Computed values

Q: What does r2SCAN meta-GGA give for LaAgPF (space group P4/nmm)?
A: The elastic constant (C11) is 186 GPa, the elastic constant (C12) is 61.3 GPa, the elastic constant (C13) is 70.5 GPa, the elastic constant (C33) is 129 GPa, the elastic constant (C44) is 54.4 GPa and the elastic constant (C66) is 52.5 GPa.

Task: estimate the r2SCAN+rVV10 with HSE06 band edges result for R3m InGaZnO4(11-20) on Fm-3m PbSe(111).
Answer: valence offset (film less substrate) -2.42 eV and conduction offset (film less substrate) 0.252 eV

Task: estimate the r2SCAN+rVV10 result for amorphous La64Hf30Zr6 oxide (remark: a learned potential made the glass).
Answer: mean Born charge (Hf) 4.81 e, mean Born charge (La) 4.16 e, mean Born charge (O) -2.62 e and mean Born charge (Zr) 4.85 e

Task: estimate the r2SCAN meta-GGA result for monoclinic Co1 La6 Ni2 (space group P2_1/c).
Answer: field gradient Vzz (Co) 4.77 ×10²¹ V/m², field gradient's asymmetry (Co) 0.92, quadrupole coupling size (Co) 48.4 MHz, highest NQR line (Co) 9.43 MHz, field gradient Vzz (Ni) -5.68 ×10²¹ V/m² and field gradient's asymmetry (Ni) 0.34

Task: estimate the r2SCAN+rVV10 result for monoclinic Bi1 Ge2 La6 Se3 (space group C2/m).
Answer: mean interband ε2 from 800 to 2500 nm 6.0

Q: What does r2SCAN meta-GGA give for Au13In2 (space group P-1)?
A: The field gradient Vzz (In) is -6.42 ×10²¹ V/m², the field gradient's asymmetry (In) is 0.74, the quadrupole coupling size (In) is 120 MHz and the highest NQR line (In) is 19.0 MHz.

Task: estimate the r2SCAN meta-GGA result for monoclinic Ca1 Cu1 N1 (space group C2/c).
Answer: electrons per atom (filled shells, Cu 3d) 9.6, band centre from the valence band top (filled shells, Cu 3d) -2.91 eV, electrons per atom (filled shells, N 2p) 4.7 and band centre from the valence band top (filled shells, N 2p) -2.85 eV

Q: What does r2SCAN meta-GGA give for Ti6CoIr5 (space group Cmmm)?
A: The largest spin moment within a sphere is 1.67 μB.

Task: estimate the r2SCAN+rVV10 result for LiAgSiS3 (space group P21/c).
Answer: density 3.21 g/cm³, energy above competing phases 5 meV/atom and cohesive energy 3.97 eV/atom

Task: estimate the r2SCAN meta-GGA result for tetragonal Co4 Fe3 Pt1 (space group P4/mmm).
Answer: states at Fermi level with spin-orbit coupling 0.54 per eV per atom and cohesive energy with spin-orbit coupling 4.85 eV/atom

Q: What does r2SCAN shifted to the HSE06 gap give for monoclinic Ag4 P2 S7 (space group C2/c)?
A: The refractive index at long wavelengths is 2.46, the electronic permittivity is 6.07, the refractive index at 589 nm is 2.60, the birefringence at long wavelengths is 0.070, the birefringence at 589 nm is 0.088 and the Abbe number is 13.

Task: estimate the SevenNet-0 (machine-learned potential) result for CoGe4 (space group P3121).
Answer: bulk modulus 90 GPa

Q: What does r2SCAN + SOC give for p-type transport in tetragonal O4 Sn1 Zr1 (space group I-4m2)?
A: The Seebeck coefficient at 900 K (doping 1e+18 per cm³) is 913 μV/K, the Seebeck coefficient at 900 K (doping 1e+19 per cm³) is 715 μV/K, the Seebeck coefficient at 900 K (doping 1e+20 per cm³) is 517 μV/K and the Seebeck coefficient at 900 K (doping 1e+21 per cm³) is 322 μV/K.

Task: estimate the r2SCAN + SOC result for orthorhombic Cu1 S2 Se1 Sn1 Y1 (space group Cmcm) (remark: The undoped crystal's own electrons and holes change the coefficient by 10 μV/K or more up to 10¹⁸ per cm³ at 900 K, and the second set's often at heavier doping and lower temperature too. Those values hang on the gap, and on giving electrons and holes the same relaxation time. r2SCAN usually makes a gap too narrow).
Answer: undoped Seebeck coefficient with scattering by density of states (600 K) -717 μV/K and undoped Seebeck coefficient with scattering by density of states (900 K) -509 μV/K

Task: estimate the r2SCAN+U result for orthorhombic In1 Mo1 O4 (space group Cmmm).
Answer: shear modulus 88.2 GPa, Young's modulus 232 GPa, Poisson ratio 0.31, density 6.31 g/cm³, hydrostatic bulk modulus 205 GPa and universal anisotropy index 1.8

Task: estimate the r2SCAN shifted to the HSE06 gap result for AuSiAs (space group R3m).
Answer: refractive index at 589 nm (across c) 3.95 and refractive index at 589 nm (along c) 4.08